trigonal Al$_{2}$Cs$_{2}$Sb$_{2}$O$_{7}$ [P$\bar{3}$m1, No. 164] (temp. 300 K) was studied in r2SCAN, where its median v$_{g}$ of heat-carrying phonons along the direction of lowest κ equals 1.3 km s⁻¹ and its median lifetime of heat-carrying phonons along the direction of lowest thermal conductivity equals 8.8 ps. The 119Sn Mössbauer spectrum of La3Ga2Sn2 [Immm] was studied in r2SCAN, where its Sn isomer shift relative to CaSnO$_{3}$ or SnO$_{2}$ equals 1.85 mm/s, its nuclear quadrupole splitting of Sn equals 0.92 mm/s, its electric field gradient V$_{zz}$ at Sn equals -10.8 ×10²¹ V/m² and its η$_{Q}$(Sn) equals 0.40. Within r²SCAN+U+rVV10, hexagonal NiFrI$_{3}$ [P6$_{3}$/mmc, No. 194] is found to have a separation of the two highest valence bands in the VBM spin channel of 0.04 eV. Within r²SCAN+rVV10, ZrTiTe6 [Pm] is found to have a mean density of states in a window of roughly ±0.2 eV centred on E$_{F}$ of 0.242 states/eV per atom. Within r²SCAN+rVV10, Cs2PdI2Br4 [I4/mmm] is found to have a ∂E$_{g}$/∂p of -175 meV/GPa, a calculated change in band gap per unit volumetric strain of 3.22 eV, a calculated change in the smallest direct energy gap per unit volumetric strain of 2.24 eV and a B of 18.4 GPa. Within r²SCAN+U, monoclinic KPuP$_{2}$O$_{8}$ [C2/m, No. 12] is found to have an E_above_hull of 67 meV per atom and a calculated density of 4.12 g/cm3. Zr2VAl3 [R-3m] was studied in r2SCAN, where its E$_{form}$ equals -0.5 eV atom⁻¹. Within SevenNet-0 (machine-learned potential), monoclinic TlNa$_{2}$KBrCl$_{3}$ [Pm, No. 6] (+1.5% (001) biaxial strain) is found to have a cell volume per atom of 30 Å³ per atom.